Simulation summary

FeSc2Si2 in Immm by PBEsol+DMFT -> largest lasting moment of a d shell in the paramagnet 0.323 μB, largest instantaneous moment of a d shell 1.784 μB, mass enhancement of the quasiparticles 1.198
ScRhPtSn in I-4m2, #119 by PBEsol+DMFT -> largest lasting moment of a d shell in the paramagnet 0.077 μB, largest instantaneous moment of a d shell 1.161 μB, mass enhancement of the quasiparticles 1.047
Sc₆CrIr₅ in Immm, #71, at 1.5 GPa by PBEsol+DMFT -> largest lasting moment of a d shell in the paramagnet 3.717 μB, largest instantaneous moment of a d shell 3.896 μB
Mo₂Mn₃Al in Cmmm, #65 by PBEsol+DMFT -> largest lasting moment of a d shell in the paramagnet 0.290 μB, largest instantaneous moment of a d shell 1.953 μB, mass enhancement of the quasiparticles 1.398
2H-BaNiO3 in P63/mmc, Cu substituting for Ni, 1 in 6 by PBEsol+DMFT -> largest lasting moment of a d shell in the paramagnet 0.506 μB, largest instantaneous moment of a d shell 1.190 μB
B2 RhGa in Pm-3m by PBEsol+DMFT -> largest lasting moment of a d shell in the paramagnet 0.056 μB, largest instantaneous moment of a d shell 1.171 μB, mass enhancement of the quasiparticles 1.084
RuIrNi4Al2C in P4/mmm, +3.6% uniaxial strain along [110] by PBEsol+DMFT -> largest lasting moment of a d shell in the paramagnet 0.130 μB, largest instantaneous moment of a d shell 1.490 μB, mass enhancement of the quasiparticles 1.318
Ca₃Mn₂FeO₉ in P3m1, #156, on the lattice of Sr3Mn2FeO9 by PBEsol+DMFT -> largest lasting moment of a d shell in the paramagnet 3.543 μB, largest instantaneous moment of a d shell 3.725 μB
Co₇Ag in Fmm2, #42 by PBEsol+DMFT -> largest lasting moment of a d shell in the paramagnet 0.922 μB, largest instantaneous moment of a d shell 1.646 μB, mass enhancement of the quasiparticles 2.477
CrW₃Sb₈ in P422, #89 by PBEsol+DMFT (remark: not the ground state) -> largest lasting moment of a d shell in the paramagnet 3.496 μB, largest instantaneous moment of a d shell 3.733 μB
Ir2CoZn in R3m, (11-20) surface, 6.7 Å film by PBEsol+DMFT -> largest lasting moment of a d shell in the paramagnet 1.274 μB, largest instantaneous moment of a d shell 1.775 μB, mass enhancement of the quasiparticles 2.224
Mo₃Cr in Pm-3n, #223 by PBEsol+DMFT -> largest lasting moment of a d shell in the paramagnet 0.349 μB, largest instantaneous moment of a d shell 2.104 μB, mass enhancement of the quasiparticles 1.234
Mn₄GaGe₃ in R3, #146, neutral Ge-on-Ga antisite defect (GeGa), 32-atom cell by PBEsol+DMFT -> largest lasting moment of a d shell in the paramagnet 1.479 μB, largest instantaneous moment of a d shell 2.389 μB
MoSi₇C₈ in P3m1, #156 by PBEsol+DMFT -> largest lasting moment of a d shell in the paramagnet 0.153 μB, largest instantaneous moment of a d shell 1.743 μB, mass enhancement of the quasiparticles 1.125
NbZrTa₂N₄ in Pmm2, #25 by PBEsol+DMFT -> largest lasting moment of a d shell in the paramagnet 0.054 μB, largest instantaneous moment of a d shell 1.576 μB, mass enhancement of the quasiparticles 1.018
Pb₂VO₄ in I4/mmm, #139 by PBEsol+DMFT -> largest lasting moment of a d shell in the paramagnet 0.707 μB, largest instantaneous moment of a d shell 1.594 μB, mass enhancement of the quasiparticles 2.112
TiCo₇ in P-6m2, #187 by PBEsol+DMFT -> largest lasting moment of a d shell in the paramagnet 0.506 μB, largest instantaneous moment of a d shell 1.617 μB, mass enhancement of the quasiparticles 1.733
RhSn2 in I4/mcm by PBEsol+DMFT -> largest lasting moment of a d shell in the paramagnet 0.052 μB, largest instantaneous moment of a d shell 1.156 μB, mass enhancement of the quasiparticles 1.060
BaCoS₂O₈ in R-3, #148 by PBEsol+DMFT -> largest lasting moment of a d shell in the paramagnet 2.880 μB, largest instantaneous moment of a d shell 2.902 μB
VCu₂ in Immm, #71 by PBEsol+DMFT -> largest lasting moment of a d shell in the paramagnet 0.586 μB, largest instantaneous moment of a d shell 2.042 μB, mass enhancement of the quasiparticles 1.496
ScMnGe in P4/nmm by PBEsol+DMFT -> largest lasting moment of a d shell in the paramagnet 2.295 μB, largest instantaneous moment of a d shell 2.833 μB
FeVO₄ in I-4m2, #119 by PBEsol+DMFT -> largest lasting moment of a d shell in the paramagnet 4.554 μB, largest instantaneous moment of a d shell 4.598 μB
HfNbSi₂C₄ in Pm, #6, 1 + 1 superlattice by PBEsol+DMFT -> largest lasting moment of a d shell in the paramagnet 0.125 μB, largest instantaneous moment of a d shell 1.644 μB, mass enhancement of the quasiparticles 1.061
Co₄Si in I4/m, #87 by PBEsol+DMFT -> largest lasting moment of a d shell in the paramagnet 0.377 μB, largest instantaneous moment of a d shell 1.467 μB, mass enhancement of the quasiparticles 1.667